TaV2 (space group I4/mmm, no. 139) by r2SCAN+SOC => volume of the conventional unit cell (Z = 2) 89.22 Å³
ZrTiC (space group Imma, no. 74) by r2SCAN => volume of the conventional unit cell 369.6 Å³, number of atoms in the cell 24, volume per atom 15.40 Å³
indium bismuthide (space group Fm-3m, no. 225) by r2SCAN => volume of the conventional unit cell 245.2 Å³, number of formula units Z 4
ZrV3Si4 (space group Pm, no. 6) by PBE => volume of the conventional unit cell 115.8 Å³, number of atoms in the cell 8